Simulation summary

* Nb₅S₈ (P6₃/mmc, #194): r2SCAN meta-GGA total spin moment per formula unit 1.40 μB
* AlFePt₂ (Pmmn, #59): r2SCAN meta-GGA total spin moment per formula unit 0.00 μB